First-principles data

With r2SCAN+rVV10, we obtain for Ba2GeAs2 (P21/c) a mean phonon frequency (Ba) of 85 cm-1, a mean phonon frequency (Ge) of 166 cm-1 and a mean phonon frequency (As) of 131 cm-1.
Calculations on MoO(SO4) (P-1) with r2SCAN+U yield a mean phonon frequency (Mo) of 238 cm-1, a mean phonon frequency (S) of 694 cm-1 and a mean phonon frequency (O) of 504 cm-1.
With r2SCAN+rVV10, we obtain for IrTe6Br3 (R-3c) a mean phonon frequency (Ir) of 142 cm-1, a mean phonon frequency (Te) of 121 cm-1 and a mean phonon frequency (Br) of 82 cm-1.
Calculations on Gd2HfO5 (Cmcm) with DFT (r2SCAN) yield a mean phonon frequency (Gd) of 150 cm-1, a mean phonon frequency (Hf) of 159 cm-1 and a mean phonon frequency (O) of 408 cm-1.
Calculations on Ag6CoF12 (P-1) with r2SCAN+U yield a mean phonon frequency (Ag) of 111 cm-1, a mean phonon frequency (Co) of 267 cm-1 and a mean phonon frequency (F) of 222 cm-1.
With r2SCAN+U, we obtain for FeAs3O9 (Cc) a mean phonon frequency (Fe) of 242 cm-1, a mean phonon frequency (As) of 324 cm-1 and a mean phonon frequency (O) of 463 cm-1.
Calculations on La2(SeO3)3 (Pnma) with DFT (r2SCAN) yield a mean phonon frequency (La) of 125 cm-1, a mean phonon frequency (Se) of 257 cm-1 and a mean phonon frequency (O) of 410 cm-1.
With r2SCAN+rVV10, we obtain for Cu2MnSnTe2Se2 (C2) a mean phonon frequency of 132 cm-1, a Debye temperature of the mean phonon frequency of 253 K, a widest phonon gap of 8 cm-1, a zero point energy of 24.5 meV/atom and an isochoric specific heat at 298 K of 0.268 J/(g K).
Calculations on SrMoF5 (C2/c) with r2SCAN+U yield a mean phonon frequency (Sr) of 146 cm-1, a mean phonon frequency (Mo) of 235 cm-1 and a mean phonon frequency (F) of 265 cm-1.
With DFT (r2SCAN), we obtain for NiGaCr4Se8 (F-43m) a mean phonon frequency of 180 cm-1, a Debye temperature of the mean phonon frequency of 345 K, a widest phonon gap of 0 cm-1, a zero point energy of 33.4 meV/atom and an isochoric specific heat at 298 K of 0.336 J/(g K).
Calculations on CsTiCl3 (cesium titanium trichloride) (C2/m) with r2SCAN+U+rVV10 yield a mean phonon frequency of 149 cm-1, a Debye temperature of the mean phonon frequency of 285 K, a widest phonon gap of 0 cm-1, a zero point energy of 27.7 meV/atom and an isochoric specific heat at 298 K of 0.411 J/(g K).
With DFT (r2SCAN), we obtain for InGeSbO6 (P42nm) a mean phonon frequency (In) of 188 cm-1, a mean phonon frequency (Ge) of 267 cm-1, a mean phonon frequency (Sb) of 241 cm-1 and a mean phonon frequency (O) of 481 cm-1.
With r2SCAN+U, we obtain for MgCo3MnO8 (C2) a mean phonon frequency (Mg) of 268 cm-1, a mean phonon frequency (Co) of 356 cm-1, a mean phonon frequency (Mn) of 341 cm-1 and a mean phonon frequency (O) of 514 cm-1.
Calculations on Na2MoO3(SeO3) (P213) with DFT (r2SCAN) yield a mean phonon frequency (Na) of 168 cm-1, a mean phonon frequency (Mo) of 278 cm-1, a mean phonon frequency (Se) of 261 cm-1 and a mean phonon frequency (O) of 441 cm-1.
With r2SCAN+U, we obtain for MnP4O11 (P21/c) a mean phonon frequency (Mn) of 192 cm-1, a mean phonon frequency (P) of 636 cm-1 and a mean phonon frequency (O) of 528 cm-1.
With DFT (r2SCAN), we obtain for CrB (chromium monoboride) (Cmcm) a mean phonon frequency (Cr) of 294 cm-1 and a mean phonon frequency (B) of 635 cm-1.
Calculations on YbBr2 (ytterbium(II) bromide) (Pbcn) with r2SCAN+rVV10 yield a mean phonon frequency (Yb) of 80 cm-1 and a mean phonon frequency (Br) of 99 cm-1.
With DFT (r2SCAN), we obtain for NiSb2 (Pnnm) a mean phonon frequency (Ni) of 200 cm-1 and a mean phonon frequency (Sb) of 125 cm-1.
Calculations on quadruple perovskite YCu3Fe4O12 (Im-3) with r2SCAN+U yield a mean phonon frequency (Y) of 126 cm-1, a mean phonon frequency (Cu) of 270 cm-1, a mean phonon frequency (Fe) of 253 cm-1 and a mean phonon frequency (O) of 442 cm-1.
Calculations on NbCoGe (F-43m) with DFT (r2SCAN) yield a mean phonon frequency (Nb) of 207 cm-1, a mean phonon frequency (Co) of 251 cm-1 and a mean phonon frequency (Ge) of 203 cm-1.
Calculations on half-Heusler HfIrSb (F-43m) with DFT (r2SCAN) yield a mean phonon frequency (Hf) of 139 cm-1, a mean phonon frequency (Ir) of 134 cm-1 and a mean phonon frequency (Sb) of 160 cm-1.
Calculations on CuNbO3F (P-1) with DFT (r2SCAN) yield a mean phonon frequency (Cu) of 206 cm-1, a mean phonon frequency (Nb) of 269 cm-1, a mean phonon frequency (O) of 451 cm-1 and a mean phonon frequency (F) of 289 cm-1.
With DFT (r2SCAN), we obtain for NdPd2Si2 (I4/mmm) a mean phonon frequency (Nd) of 110 cm-1, a mean phonon frequency (Pd) of 121 cm-1 and a mean phonon frequency (Si) of 285 cm-1.
Calculations on ErPdSb (F-43m) with DFT (r2SCAN) yield a mean phonon frequency (Er) of 110 cm-1, a mean phonon frequency (Pd) of 122 cm-1 and a mean phonon frequency (Sb) of 131 cm-1.